Simulation summary

trigonal In4TeSe2S (space group #156) was studied in PBE+D3(BJ), where its unit-cell volume equals 238.2 Å³ and its number of atoms in the cell equals 8. calcite-type InBO3 (space group #167) was studied in GGA-PBE, where its volume of the conventional unit cell (hexagonal axes, 30 atoms) equals 326.8 Å³ and its volume per atom equals 10.89 Å³. TiWB3 (space group Cmcm) was studied in SevenNet-0 (machine-learned potential), where its unit cell volume equals 190.4 Å³ and its number of atoms in the cell equals 20. Within r2SCAN+D4, rhombohedral Ge8Te7Se (space group #160) is found to have a unit cell volume (hexagonal axes, 48 atoms) of 1319 Å³. rhombohedral Zn4MgS3Se2 (space group #160) was studied in HSE, where its unit cell volume (hexagonal axes, 30 atoms) equals 653.0 Å³. Within r2SCAN+rVV10, cubic SiGe7 (space group #215) is found to have a volume of the conventional unit cell of 179.0 Å³ and a number of formula units Z of 1. Within r²SCAN, SrBaZr2O6 (space group P4/mmm) is found to have a conventional cell volume (10 atoms) of 145.9 Å³. hcp Pt was studied in MS2, where its unit cell volume (2 atoms) equals 30.07 Å³.